Computed values

crystal & symmetry & case & functional & result \\
\hline
Fe3Ga2Si4 & Cmcm, #63 & - & PBEsol+DMFT at 600 K with a fixed double counting, paramagnetic & paramagnet's gap by DMFT 0.0 eV; mass enhancement by DMFT 1.30; electronic heat capacity coefficient γ by DMFT, per formula unit 12.2 mJ/(mol K²); instantaneous local moment by DMFT 1.636 μB; lasting local moment by DMFT 0.16 μB \\
Bi5Ru2O12 & C2/m, #12 & double counting: fixed, bands: r2scan, kelvin: 600 & r2SCAN+DMFT at 600 K with a fixed double counting, paramagnetic & paramagnet's gap by DMFT 0.0 eV; largest instantaneous local moment along one axis by DMFT 1.84 μB \\